Calculated properties

CsAu3NI (P3m1) was studied in GGA-PBEsol, where its unit cell volume equals 187.5 Å³ and its number of formula units Z equals 1.
ZrMn3In6 (Pm) was studied in HSE, where its cell volume equals 214.4 Å³, its number of atoms in the cell equals 10 and its volume per atom equals 21.44 Å³.
NpOSe (P4/nmm) was studied in r²SCAN, where its volume of the conventional unit cell (Z = 2) equals 106.3 Å³.
B1 gallium antimonide was studied in GGA-PBE, where its unit cell volume equals 194.9 Å³ and its number of formula units Z equals 4.
Within GGA-PBEsol, rock-salt tantalum monocarbide is found to have a cell volume V (8 atoms) of 87.74 Å³ and a volume per atom of 10.97 Å³.
Within r²SCAN, CeCd11 (Pm-3m) is found to have a volume of the conventional unit cell of 818.3 Å³ and a number of formula units Z of 3.
WH2Br6 (C2/c) was studied in r2SCAN+U+rVV10, where its cell volume equals 953.6 Å³ and its number of atoms in the cell equals 36.
Cd3MgS2Se2 (Cmm2) was studied in r2SCAN+D3(BJ), where its cell volume V equals 414.8 Å³ and its number of formula units Z equals 2.